crystal	symmetry	functional	electron effective mass m* [m_0]
Mg3Co3(AsO4)4	P2_1/c	r²SCAN+U	2.30
LiAcBiH	P3m1	DFT-r2SCAN	0.33
BaSrZn4O6	C2/m	r²SCAN+D3(BJ)	0.31
SrPbHgO2ICl	Cm	MGGAC	1.20